Task: estimate the r2SCAN result for Y2NiPt (Pmc21).
Answer: lightness (L*) 79, CIELAB a* -1, CIE b* 3 and C* 3

Task: estimate the r2SCAN result for Y5Cu2Sb (I4/mcm).
Answer: lightness (L*) 74, CIELAB a* 5, CIE b* 14 and C* 15

Task: estimate the r2SCAN result for Ba5Ga5Sn (P-6m2).
Answer: lightness (L*) 76, CIELAB a* 1, CIE b* 2 and C* 3

Q: What does r2SCAN give for Sr2PdGe3 (Fmmm)?
A: The lightness (L*) is 69, the CIELAB a* is 0.00, the CIE b* is -3 and the C* is 3.

Q: What does r2SCAN give for Au4In3Ge (Pmm2)?
A: The lightness (L*) is 91, the CIELAB a* is 0.00, the CIE b* is 1 and the C* is 1.

Q: What does r2SCAN give for MgHfAu2 (P4/mmm)?
A: The lightness (L*) is 79, the CIELAB a* is 3, the CIE b* is 11 and the C* is 11.

Task: estimate the r2SCAN result for D022 NbPd3.
Answer: lightness (L*) 79, CIELAB a* 3, CIE b* -8 and C* 9

Task: estimate the r2SCAN result for Ag8GaAl4 (Amm2).
Answer: lightness (L*) 85, CIELAB a* 2, CIE b* -1 and C* 2

Q: What does r2SCAN give for Ta3W5 (P4/mmm)?
A: The lightness (L*) is 79, the CIELAB a* is 1, the CIE b* is 2 and the C* is 3.

Q: What does r2SCAN give for Ca2Cu2Sn (Immm)?
A: The lightness (L*) is 82, the CIELAB a* is 0.00, the CIE b* is 9 and the C* is 9.

Task: estimate the r2SCAN result for MgRh2P2 (I4/mmm).
Answer: lightness (L*) 76, CIELAB a* -7, CIE b* 5 and C* 9

Task: estimate the r2SCAN result for ScHf2N2 (Immm).
Answer: lightness (L*) 70, CIELAB a* 1, CIE b* -5 and C* 5